DFT results

AsP3 [R3] (carriers: holes, per-atom: 0.1) was studied in r2SCAN, where its superconducting temperature with 0.1 holes per atom in r2SCAN equals 12.2 K, its superconducting temperature by anisotropic theory with 0.1 holes per atom in r2SCAN equals 12.6 K, its electron-phonon coupling λ with 0.1 holes per atom in r2SCAN equals 1.20 and its logarithmic mean energy of the phonons that couple with 0.1 holes per atom in r2SCAN equals 10.8 meV.